First-principles data

La$_{2}$HfPt$_{3}$Ge$_{4}$ (space group P$\bar{4}$m2) by r2SCAN => convex hull distance ΔE$_{hull}$ 71 meV atom⁻¹, cohesive energy E$_{c}$ 5.69 eV per atom, DOS at the Fermi level 0.38 per eV per atom, band-structure Sommerfeld coefficient γ$_{band}$ 9.0 mJ/(mol K²), ρ 10.93 g/cc, formation enthalpy with spin-orbit coupling -1.007 eV per atom
NiRuPt$_{2}$ (space group Pmmm) by r2SCAN => convex hull distance ΔE$_{hull}$ 83 meV atom⁻¹, cohesive energy E$_{c}$ 5.59 eV per atom, DOS at the Fermi level 1.09 per eV per atom, band-structure Sommerfeld coefficient γ$_{band}$ 10.28 mJ/(mol K²), ρ 16.47 g/cc, formation enthalpy with spin-orbit coupling -0.011 eV per atom
Sc$_{4}$Sb$_{2}$PSe (space group P2/m) by r2SCAN => convex hull distance ΔE$_{hull}$ 55 meV atom⁻¹, cohesive energy E$_{c}$ 4.82 eV per atom, DOS at the Fermi level 0.29 per eV per atom, band-structure Sommerfeld coefficient γ$_{band}$ 5.60 mJ/(mol K²), ρ 4.96 g/cc, formation enthalpy with spin-orbit coupling -1.436 eV per atom
Li$_{2}$CeHfSe$_{4}$ (space group P2/m) by r2SCAN => cohesive energy E$_{c}$ 4.59 eV per atom, DOS at the Fermi level 0.39 per eV per atom, band-structure Sommerfeld coefficient γ$_{band}$ 7.28 mJ/(mol K²), ρ 5.98 g/cc, formation enthalpy with spin-orbit coupling -1.636 eV per atom
a-Ge$_{3}$PSe$_{2}$S$_{4}$ by r²SCAN+rVV10 (remark: a learned potential made the glass) => vibrational contribution to the entropy at 300 K 3.93 k_B per atom, ZPE 38.9 meV atom⁻¹
RhPdPt (space group P3m1) by r2SCAN => convex hull distance ΔE$_{hull}$ 45 meV atom⁻¹, cohesive energy E$_{c}$ 5.06 eV per atom, DOS at the Fermi level 1.37 per eV per atom, band-structure Sommerfeld coefficient γ$_{band}$ 9.69 mJ/(mol K²), ρ 15.2 g/cc, formation enthalpy with spin-orbit coupling 0.013 eV per atom
AuSbPo (space group C2/c) by r²SCAN+rVV10 => convex hull distance ΔE$_{hull}$ 0.0 meV atom⁻¹, cohesive energy E$_{c}$ 3.07 eV per atom, DOS at the Fermi level 0.05 per eV per atom, band-structure Sommerfeld coefficient γ$_{band}$ 0.33 mJ/(mol K²), ρ 10.33 g/cc, formation enthalpy with spin-orbit coupling -0.017 eV per atom
CsRu$_{2}$As$_{2}$ (space group I4/mmm) by PBEsol+DMFT => γ$_{el}$ 9.530 mJ/(mol K²)
WCo$_{5}$ (space group Cmmm) by PBEsol+DMFT => γ$_{el}$ 44.352 mJ/(mol K²)
MnSnTe2 (space group R-3m) by r²SCAN+rVV10 => Cv (T = 50 K) 58.4 J/(mol K), Cv (T = 100 K) 85.6 J/(mol K), Cv (T = 200 K) 96.0 J/(mol K), Cv (T = 298 K) 98.0 J/(mol K), Cv (T = 600 K) 99.2 J/(mol K), Cv (T = 1000 K) 99.6 J/(mol K)
TaNi$_{4}$Al$_{3}$ (space group R$\bar{3}$m) by r²SCAN, harmonic, at constant volume => C$_{v}$ (r2SCAN, harmonic, T = 298 K) 181.6 J/(mol K)
KAg$_{2}$ (space group P6$_{3}$/mmc) by r2SCAN => convex hull distance ΔE$_{hull}$ 14 meV atom⁻¹, cohesive energy E$_{c}$ 2.18 eV per atom, DOS at the Fermi level 0.25 per eV per atom, band-structure Sommerfeld coefficient γ$_{band}$ 1.77 mJ/(mol K²), ρ 5.86 g/cc